ordered Mg₀.₅Cd₀.₅Te₀.₂₅Se₀.₇₅ [C2], V_Te, defect formation energy minimized over growth conditions by r2SCAN+rVV10 with HSE06 band edges (remark: further charges may be stable) -> ΔH_f (E_F = E_VBM + E_g/2) 1.83 eV